Calculated properties

## Cu2(NO3)4·5H2O (C2/c, monoclinic)
r2SCAN+rVV10 results
bulk/shear modulus ratio: 2.14
longitudinal speed of sound: 4.05 km/s
shear sound velocity: 2.18 km/s
average acoustic velocity: 2.43 km/s
Debye characteristic temperature: 346 K
lower limit of lattice thermal conductivity: 1.1 W/(m·K)